At the PET-OMAD-S (machine-learned potential) level, the (112̄0) surface plane of PtRu₅ (P6̄m2) (film thickness 6.8 Å) shows an E_surf of 3.3 J/m^2. According to r²SCAN, the (1 1 1) surface plane of BC₄CuN₄ (P4̄3m) (remark: may be polar) has an E_surf of 0.4 J/m^2. According to r²SCAN, the (011̄2) surface plane of Ga₂OTi₂ (R3̄m) has an E_surf of 1.0 J/m^2. According to r²SCAN-L, the (1 1 0) surface plane of FeRuScTa (F4̄3m) (film thickness 4.4 Å) (remark: doubtful: it includes the strain energy of another functional's geometry) has an E_surf of 2.1 J/m^2. At the r²SCAN+rVV10 level, the (1 1 0) surface plane of BaBi₂Ge (I4̄2d) shows an E_surf of 0.2 J/m^2. At the r²SCAN level, the (2 0 1) surface plane of GdGeIr (Pnma) (remark: perhaps lowered by a distortion) shows an E_surf of 1.3 J/m^2. According to r²SCAN, the (0 1 0) surface plane of Co₃GeSn₅ (C2/m) has an E_surf of 0.9 J/m^2. According to r²SCAN, the (1 0 1) surface plane of GeRu₅Ti₄ (P4/mmm) (film thickness 9.0 Å) has an E_surf of 2.9 J/m^2.